DFT results

With r²SCAN, we obtain for MgTi$_2$C (R$\bar{3}$m) (remark: doubtful) a free-carrier plasma energy in the ab plane of 3.264 eV.